Calculations on TiMo2Co2Si3 in Cmcm, orthorhombic with PBE yield a unit cell volume of 425.3 Å³ and a number of atoms in the cell of 32.

With r2SCAN+rVV10, we obtain for Y2Rh4AlGa3 in Amm2 a unit cell volume of 349.5 Å³ and a number of atoms in the cell of 20.